Computed values

With HSE06, we obtain for CoPaON (space group No. 123) a calculated bandgap of 0.00 eV.
With WC, we obtain for a neutral Zr antisite on the Nb site in Zr₃NbC₂N₂ (space group No. 166) (vs. pure elements, 32 atoms/cell) (remark: doubtful: it includes the strain energy of another functional's geometry) a defect formation energy of -0.62 eV.
Calculations on the (010) double perovskite Sr₂InTaO₆ surface with r2SCAN yield a surface energy σ of 1.36 J/m^2.
With PBEsol, we obtain for InAl₁₁O₁₇ (space group No. 194) (biaxial ε∥ = -1%, (101̄0) plane) a static relative permittivity of 13.9.
Calculations on Zr₃Te (space group No. 82) (at 300 kelvin) with r2SCAN (remark: metallic, and in good metals electrons carry most of the heat; the lattice part leaves out scattering by electrons, so may be too high) yield a κL of 3.2 W/(m·K), a lattice thermal conductivity κ_pure of isotopically pure material of 3.2 W/(m·K), a polycrystalline lattice thermal conductivity (100 nm grain size) of 2.1 W/(m·K), a phonon thermal diffusivity Dph of 1.8 mm²/s, a volumetric heat capacity at constant volume of 1.73 MJ/(m³ K) and a specific-heat-weighted anharmonic phonon linewidth in percent of frequency of 0.79.
With HSE06, we obtain for NaSc₂NbO₆ (space group No. 146) an elastic modulus C33 of 215.5 GPa, an elastic modulus C44 of 59.14 GPa, a maximum zone-centre phonon frequency ω_max of the modelled cell of 728.6 cm-1, a ν (Hill average) of 0.290, a longitudinal acoustic velocity (polycrystalline average) of 7.381 km s⁻¹ and a S-wave velocity of the polycrystalline material of 4.015 km s⁻¹.
Calculations on PrB2O4Cl (space group P-1) (at 600 K) with r2SCAN yield a κL of 2.6 W/(m·K), a lattice thermal conductivity κ_pure of isotopically pure material of 2.6 W/(m·K), a polycrystalline lattice thermal conductivity (100 nm grain size) of 2.4 W/(m·K), a phonon thermal diffusivity Dph of 0.98 mm²/s, a volumetric heat capacity at constant volume of 2.61 MJ/(m³ K) and a specific-heat-weighted anharmonic phonon linewidth in percent of frequency of 5.2.
With r2SCAN+rVV10, we obtain for Fm3̄m NdN(100) with an I4̄2d MgSiAs₂(001) overlayer a work of interfacial separation of 1.38 J/m^2, a minimum atom–atom distance between film and substrate of 1.93 angstrom and an interface dipole potential step ΔV of 1.88 eV.
Calculations on electrons in La2GeWO8 (space group I-4) with r2SCAN + spin-orbit coupling yield a maximum power factor divided by relaxation time at room temperature of 8.4 ×10¹⁰ W/(m K² s), a maximum power factor divided by relaxation time at 600 K of 12 ×10¹⁰ W/(m K² s) and a maximum power factor divided by relaxation time at 900 K of 12 ×10¹⁰ W/(m K² s).
With r2SCAN, we obtain for Hf₂In₅ (space group No. 127) a Hf 5d contribution to N(EF) in states per eV per Hf atom of 0.96, an In 5s contribution to N(EF) in states per eV per In atom of 0.015 and an In 5p contribution to N(EF) in states per eV per In atom of 0.23.
With r2SCAN, we obtain for the (100) surface of LaY3S6 (space group P21/m) (ending in S over Y and S, from the bulk band edges) a surface electron affinity (EA) of 3.90 eV.
Calculations on SrHfNi₁₀ (space group No. 47) with r2SCAN yield a total magnetic moment per atom of 0.33 μB per atom.
With r2SCAN+rVV10, we obtain for FrHg5Cl11 (space group C2/m) an electric field gradient (EFG) Vzz at francium nuclei of -17.1 ×10²¹ V/m² and a Fr quadrupolar asymmetry parameter ηQ of 0.68.
Calculations on α-EuB₂O₄ with r2SCAN yield a volume magnetization μ0M of 0.96 T.
With r2SCAN, we obtain for Hf₅NbC₃ (space group No. 157) a formation enthalpy of -0.73 eV atom⁻¹.
With PET-OMat-S (machine-learned potential), we obtain for Sc replacing Ca in CaF₂ (space group No. 62) (1/8 substitution) a ΔE_sub of 2.42 eV.
With r2SCAN+rVV10, we obtain for Rb₆OTe₂ (space group No. 164) a convex hull distance ΔE_hull of 0.0 meV per atom, an atomisation energy per atom of 2.64 eV atom⁻¹, a calculated density of 4.00 g/cm^3 and a formation energy per atom including spin-orbit coupling of -1.212 eV atom⁻¹.
With r2SCAN+rVV10, we obtain for In2TeSe4 (space group I4/m) a vibrational free energy at 50 K of 22 meV per atom, a vibrational free energy at 100 K of 16 meV per atom, a vibrational free energy at 200 K of -11 meV per atom, a vibrational free energy at 298 K of -49 meV per atom, a vibrational free energy at 600 K of -209 meV per atom and a vibrational free energy at 1000 K of -482 meV per atom.
Calculations on mullite-type LaMn₂O₅ with r2SCAN+U yield a shear modulus of elasticity of 74.5 GPa, a Young's modulus of 193 GPa, a ν of 0.30, a calculated density of 5.67 g/cm^3, a bulk modulus B of 155 GPa and an A^U of 0.35.
Calculations on Zr vacancy in Zr2Pt2GaBi (space group I-42d) with r2SCAN with HSE06 band edges yield a number of unpaired electrons per defect of charge 0 of 4, a number of unpaired electrons per defect of charge -2 of 2, a number of unpaired electrons per defect of charge -3 of 1 and a number of unpaired electrons per defect of charge -4 of 0.00.
Calculations on Sc₃ZrCo₄ (space group No. 123) with r2SCAN (remark: metallic, and in good metals electrons carry most of the heat) yield a Pugh's ratio B/G of 1.59, a compressional wave velocity of 5.79 km s⁻¹, a transverse wave speed cT of 3.39 km s⁻¹, an average sound velocity of 3.75 km s⁻¹, a Debye temperature TD of 446 K and a theoretical minimum κL of 1.1 W/(m·K).
Calculations on LaCu₄Ag (space group No. 216) with r2SCAN yield a formation enthalpy of -0.15 eV atom⁻¹.
With r2SCAN + spin-orbit coupling, we obtain for hcp Pd a Pd orbital magnetic moment (spin quantization axis along c) of 0.055 μB and a Pd orbital moment for magnetization along the a axis of 0.056 μB.
With r2SCAN, we obtain for Ni₂Cu₂AuZn₂ (space group No. 12) an abs. cross section per particle volume (small sphere in water, 400–700 nm) of 18 μm²/μm³ and an abs. cross section per particle volume (small sphere in water, 700–1350 nm) of 5.4 μm²/μm³.